Computed values

Calculations on KAuTe in Pmma with r2SCAN+rVV10 yield a magnetic moment of 0.00 μB/formula unit.
With HISS, we obtain for vanadium ditelluride in P-3m1, No. 164 (remark: other calculations of this phase find no net moment) a net moment of 1.6 μB/formula unit.
Calculations on VSb3S8 in R-3m, No. 166 with rev-vdW-DF2 (remark: another spin order may be lower) yield a total magnetic moment per formula unit of 0.65 μB.
Calculations on NdIr3B2 in P6/mmm, No. 191 with PBEsol (remark: 4f moments left out) yield a net moment per formula unit of 0.00 μB.
With r2SCAN, we obtain for LiIrTl2H6 in P-3m1 a net magnetic moment per formula unit of 0.00 μB.
Calculations on LaCu2Sb2 in Cmcm, No. 63 with r2SCAN yield a magnetic moment of 0.00 μB per formula unit.
With r2SCAN, we obtain for BaRh5P2 in Immm, No. 71 a total magnetic moment of 0.00 μB/formula unit.
With rVV10+U, we obtain for cubic perovskite calcium ferrate(IV) a total magnetic moment of 4.00 μB per formula unit.
With r2SCAN+rVV10, we obtain for CsCu2As in Fd-3m a net moment of 0.00 μB per formula unit.
With r2SCAN+D4, we obtain for C4N4Se in C2/c, No. 15 a net moment of 0.00 μB per formula unit.
Calculations on Cd3Be2O5 in P21/c with r2SCAN yield a total magnetic moment per formula unit of 0.00 μB.
Calculations on Pr7In3O2 in Cmmm, No. 65 with r2SCAN (remark: 4f moments left out) yield a net moment per formula unit of 0.00 μB.